Calculated properties

At the HSE06 + SOC level, n-type carriers in orthorhombic Cu3PSe2S2 in Pmn21 shows a Seebeck coefficient S at room temperature and doping concentration 1e+18 cm⁻³ of -548 μV K⁻¹, a Seebeck coefficient S at room temperature and doping concentration 1e+19 cm⁻³ of -356 μV K⁻¹, a Seebeck coefficient S at room temperature and doping concentration 1e+20 cm⁻³ of -189 μV K⁻¹ and a Seebeck coefficient S at room temperature and doping concentration 1e+21 cm⁻³ of -59 μV K⁻¹. At the r2SCAN + SOC level, free holes in monoclinic BaN3Cl in P21/m (remark: The holes are so heavy that they may hop rather than move in bands, which the calculation assumes) shows a Seebeck coefficient S at room temperature and doping concentration 1e+18 cm⁻³ of 787 μV K⁻¹, a Seebeck coefficient S at room temperature and doping concentration 1e+19 cm⁻³ of 588 μV K⁻¹, a Seebeck coefficient S at room temperature and doping concentration 1e+20 cm⁻³ of 391 μV K⁻¹ and a Seebeck coefficient S at room temperature and doping concentration 1e+21 cm⁻³ of 197 μV K⁻¹. At the HSE06 + SOC level, free holes in monoclinic Ag2Ba3Te4 in C2/m shows a Seebeck coefficient S at room temperature and doping concentration 1e+18 cm⁻³ of 434 μV K⁻¹, a Seebeck coefficient S at room temperature and doping concentration 1e+19 cm⁻³ of 250 μV K⁻¹, a Seebeck coefficient S at room temperature and doping concentration 1e+20 cm⁻³ of 120 μV K⁻¹ and a Seebeck coefficient S at room temperature and doping concentration 1e+21 cm⁻³ of 35 μV K⁻¹. According to HSE06 + SOC, free holes in rhombohedral Ga2CaAs2 in R-3m has a Seebeck coefficient S at room temperature and doping concentration 1e+18 cm⁻³ of 260 μV K⁻¹, a Seebeck coefficient S at room temperature and doping concentration 1e+19 cm⁻³ of 103 μV K⁻¹ and a Seebeck coefficient S at room temperature and doping concentration 1e+20 cm⁻³ of 32 μV K⁻¹. At the HSE06 + SOC level, n-type carriers in orthorhombic ZnSbF7 in Imma shows a Seebeck coefficient S at room temperature and doping concentration 1e+18 cm⁻³ of -450 μV K⁻¹, a Seebeck coefficient S at room temperature and doping concentration 1e+19 cm⁻³ of -256 μV K⁻¹, a Seebeck coefficient S at room temperature and doping concentration 1e+20 cm⁻³ of -94 μV K⁻¹ and a Seebeck coefficient S at room temperature and doping concentration 1e+21 cm⁻³ of -24 μV K⁻¹. At the r2SCAN + SOC level, n-type carriers in trigonal ScLiCs2I6 in P-3m1 shows a Seebeck coefficient S at room temperature and doping concentration 1e+18 cm⁻³ of -614 μV K⁻¹, a Seebeck coefficient S at room temperature and doping concentration 1e+19 cm⁻³ of -417 μV K⁻¹, a Seebeck coefficient S at room temperature and doping concentration 1e+20 cm⁻³ of -234 μV K⁻¹ and a Seebeck coefficient S at room temperature and doping concentration 1e+21 cm⁻³ of -100 μV K⁻¹. At the r2SCAN + SOC level, free holes in rock-salt BiLu (remark: The undoped crystal's own electrons and holes change the coefficient by 10 μV/K or more up to 10²¹ per cm³ at 300 K, up to 10²¹ at 600 K and up to 10²¹ at 900 K, and the second set's often at heavier doping and lower temperature too. Those values, of which some even have their sign reversed, hang on the overlap, and on giving electrons and holes the same relaxation time. r2SCAN can close a real gap. HSE06 gives these bands no gap) shows a Seebeck coefficient S at room temperature and doping concentration 1e+18 cm⁻³ of -6 μV K⁻¹, a Seebeck coefficient S at room temperature and doping concentration 1e+19 cm⁻³ of -6 μV K⁻¹, a Seebeck coefficient S at room temperature and doping concentration 1e+20 cm⁻³ of -6 μV K⁻¹ and a Seebeck coefficient S at room temperature and doping concentration 1e+21 cm⁻³ of -2 μV K⁻¹. According to r2SCAN + SOC, free holes in orthorhombic Sn3PbTe4 in Cmmm (remark: The undoped crystal's own electrons and holes change the coefficient by 10 μV/K or more up to 10¹⁸ per cm³ at 300 K, up to 10¹⁹ at 600 K and up to 10²⁰ at 900 K, and the second set's often at heavier doping and lower temperature too. Those values hang on the gap, and on giving electrons and holes the same relaxation time. r2SCAN usually makes a gap too narrow. HSE06 gives these bands a gap of 0.05 eV) has a Seebeck coefficient S at room temperature and doping concentration 1e+19 cm⁻³ of 103 μV K⁻¹, a Seebeck coefficient S at room temperature and doping concentration 1e+20 cm⁻³ of 92 μV K⁻¹ and a Seebeck coefficient S at room temperature and doping concentration 1e+21 cm⁻³ of 36 μV K⁻¹. At the r2SCAN + SOC level, n-type carriers in triclinic BiAs2S4 in P1 (remark: The undoped crystal's own electrons and holes change the coefficient by 10 μV/K or more up to 10¹⁸ per cm³ at 900 K, and the second set's often at heavier doping and lower temperature too. Those values hang on the gap, and on giving electrons and holes the same relaxation time. r2SCAN usually makes a gap too narrow. HSE06 gives these bands a gap of 1.36 eV) shows a Seebeck coefficient S at room temperature and doping concentration 1e+18 cm⁻³ of -540 μV K⁻¹, a Seebeck coefficient S at room temperature and doping concentration 1e+19 cm⁻³ of -343 μV K⁻¹, a Seebeck coefficient S at room temperature and doping concentration 1e+20 cm⁻³ of -157 μV K⁻¹ and a Seebeck coefficient S at room temperature and doping concentration 1e+21 cm⁻³ of -50 μV K⁻¹. According to r2SCAN + SOC, electrons in SrV2O6 in C2/c has a Seebeck coefficient S at room temperature and doping concentration 1e+18 cm⁻³ of -713 μV K⁻¹, a Seebeck coefficient S at room temperature and doping concentration 1e+19 cm⁻³ of -515 μV K⁻¹, a Seebeck coefficient S at room temperature and doping concentration 1e+20 cm⁻³ of -320 μV K⁻¹ and a Seebeck coefficient S at room temperature and doping concentration 1e+21 cm⁻³ of -147 μV K⁻¹. According to r2SCAN + SOC, free holes in rhombohedral Sc7CoBr12 in R-3 (remark: The undoped crystal's own electrons and holes change the coefficient by 10 μV/K or more up to 10¹⁹ per cm³ at 300 K, up to 10²¹ at 600 K and up to 10²¹ at 900 K, and the second set's often at heavier doping and lower temperature too. Those values hang on the gap, and on giving electrons and holes the same relaxation time. r2SCAN usually makes a gap too narrow. HSE06 gives these bands a gap of 0.64 eV) has a Seebeck coefficient S at room temperature and doping concentration 1e+18 cm⁻³ of 229 μV K⁻¹, a Seebeck coefficient S at room temperature and doping concentration 1e+19 cm⁻³ of 320 μV K⁻¹, a Seebeck coefficient S at room temperature and doping concentration 1e+20 cm⁻³ of 329 μV K⁻¹ and a Seebeck coefficient S at room temperature and doping concentration 1e+21 cm⁻³ of 137 μV K⁻¹. According to HSE06 + SOC, free holes in tetragonal Ga2SbAs in I-42d has a Seebeck coefficient S at room temperature and doping concentration 1e+18 cm⁻³ of 402 μV K⁻¹, a Seebeck coefficient S at room temperature and doping concentration 1e+19 cm⁻³ of 218 μV K⁻¹, a Seebeck coefficient S at room temperature and doping concentration 1e+20 cm⁻³ of 81 μV K⁻¹ and a Seebeck coefficient S at room temperature and doping concentration 1e+21 cm⁻³ of 30 μV K⁻¹. According to HSE06 + SOC, n-type carriers in monoclinic SrZrAs2O8 in C2/m has a Seebeck coefficient S at room temperature and doping concentration 1e+18 cm⁻³ of -552 μV K⁻¹, a Seebeck coefficient S at room temperature and doping concentration 1e+19 cm⁻³ of -355 μV K⁻¹, a Seebeck coefficient S at room temperature and doping concentration 1e+20 cm⁻³ of -168 μV K⁻¹ and a Seebeck coefficient S at room temperature and doping concentration 1e+21 cm⁻³ of -29 μV K⁻¹. At the r2SCAN + SOC level, free holes in rhombohedral Al3NaCs2F12 in R-3m (remark: The holes are so heavy that they may hop rather than move in bands, which the calculation assumes) shows a Seebeck coefficient S at room temperature and doping concentration 1e+18 cm⁻³ of 827 μV K⁻¹, a Seebeck coefficient S at room temperature and doping concentration 1e+19 cm⁻³ of 628 μV K⁻¹, a Seebeck coefficient S at room temperature and doping concentration 1e+20 cm⁻³ of 430 μV K⁻¹ and a Seebeck coefficient S at room temperature and doping concentration 1e+21 cm⁻³ of 230 μV K⁻¹. According to r2SCAN + SOC, free holes in Ruddlesden-Popper HfSr2O4 in I4/mmm has a Seebeck coefficient S at room temperature and doping concentration 1e+18 cm⁻³ of 674 μV K⁻¹, a Seebeck coefficient S at room temperature and doping concentration 1e+19 cm⁻³ of 476 μV K⁻¹, a Seebeck coefficient S at room temperature and doping concentration 1e+20 cm⁻³ of 285 μV K⁻¹ and a Seebeck coefficient S at room temperature and doping concentration 1e+21 cm⁻³ of 126 μV K⁻¹. At the r2SCAN + SOC level, n-type carriers in orthorhombic Ir2S3 in Pbcn (remark: The undoped crystal's own electrons and holes change the coefficient by 10 μV/K or more up to 10¹⁹ per cm³ at 900 K, and the second set's often at heavier doping and lower temperature too. Those values hang on the gap, and on giving electrons and holes the same relaxation time. r2SCAN usually makes a gap too narrow) shows a Seebeck coefficient S at room temperature and doping concentration 1e+18 cm⁻³ of -670 μV K⁻¹, a Seebeck coefficient S at room temperature and doping concentration 1e+19 cm⁻³ of -473 μV K⁻¹, a Seebeck coefficient S at room temperature and doping concentration 1e+20 cm⁻³ of -282 μV K⁻¹ and a Seebeck coefficient S at room temperature and doping concentration 1e+21 cm⁻³ of -114 μV K⁻¹. According to HSE06 + SOC, n-type carriers in orthorhombic NiTiGe in Pnma has a Seebeck coefficient S at room temperature and doping concentration 1e+18 cm⁻³ of -33 μV K⁻¹, a Seebeck coefficient S at room temperature and doping concentration 1e+19 cm⁻³ of -33 μV K⁻¹, a Seebeck coefficient S at room temperature and doping concentration 1e+20 cm⁻³ of -36 μV K⁻¹ and a Seebeck coefficient S at room temperature and doping concentration 1e+21 cm⁻³ of -26 μV K⁻¹. At the HSE06 + SOC level, n-type carriers in rhombohedral ZnCdSe2 in R3m shows a Seebeck coefficient S at room temperature and doping concentration 1e+18 cm⁻³ of -230 μV K⁻¹, a Seebeck coefficient S at room temperature and doping concentration 1e+19 cm⁻³ of -80 μV K⁻¹ and a Seebeck coefficient S at room temperature and doping concentration 1e+20 cm⁻³ of -22 μV K⁻¹. At the r2SCAN + SOC level, n-type carriers in layered monoclinic GeSe2 shows a Seebeck coefficient S at room temperature and doping concentration 1e+18 cm⁻³ of -532 μV K⁻¹, a Seebeck coefficient S at room temperature and doping concentration 1e+19 cm⁻³ of -337 μV K⁻¹, a Seebeck coefficient S at room temperature and doping concentration 1e+20 cm⁻³ of -161 μV K⁻¹ and a Seebeck coefficient S at room temperature and doping concentration 1e+21 cm⁻³ of -20 μV K⁻¹. According to HSE06 + SOC, n-type carriers in monoclinic NaCl·2H2O in P21/c has a Seebeck coefficient S at room temperature and doping concentration 1e+18 cm⁻³ of -398 μV K⁻¹, a Seebeck coefficient S at room temperature and doping concentration 1e+19 cm⁻³ of -208 μV K⁻¹ and a Seebeck coefficient S at room temperature and doping concentration 1e+20 cm⁻³ of -65 μV K⁻¹. According to r2SCAN + SOC, free holes in monoclinic Ga2Te2Se in Cc has a Seebeck coefficient S at room temperature and doping concentration 1e+18 cm⁻³ of 414 μV K⁻¹, a Seebeck coefficient S at room temperature and doping concentration 1e+19 cm⁻³ of 230 μV K⁻¹, a Seebeck coefficient S at room temperature and doping concentration 1e+20 cm⁻³ of 104 μV K⁻¹ and a Seebeck coefficient S at room temperature and doping concentration 1e+21 cm⁻³ of 39 μV K⁻¹. According to r2SCAN + SOC, free holes in triclinic Cu3Ag3P2S8 in P1 has a Seebeck coefficient S at room temperature and doping concentration 1e+18 cm⁻³ of 489 μV K⁻¹, a Seebeck coefficient S at room temperature and doping concentration 1e+19 cm⁻³ of 295 μV K⁻¹, a Seebeck coefficient S at room temperature and doping concentration 1e+20 cm⁻³ of 132 μV K⁻¹ and a Seebeck coefficient S at room temperature and doping concentration 1e+21 cm⁻³ of 58 μV K⁻¹. According to HSE06 + SOC, free holes in monoclinic Nb3LiO8 in P21/c has a Seebeck coefficient S at room temperature and doping concentration 1e+18 cm⁻³ of 668 μV K⁻¹, a Seebeck coefficient S at room temperature and doping concentration 1e+19 cm⁻³ of 470 μV K⁻¹ and a Seebeck coefficient S at room temperature and doping concentration 1e+20 cm⁻³ of 275 μV K⁻¹. According to HSE06 + SOC, n-type carriers in tetragonal SnTiO4 in I41md has a Seebeck coefficient S at room temperature and doping concentration 1e+18 cm⁻³ of -503 μV K⁻¹, a Seebeck coefficient S at room temperature and doping concentration 1e+19 cm⁻³ of -308 μV K⁻¹, a Seebeck coefficient S at room temperature and doping concentration 1e+20 cm⁻³ of -132 μV K⁻¹ and a Seebeck coefficient S at room temperature and doping concentration 1e+21 cm⁻³ of -37 μV K⁻¹.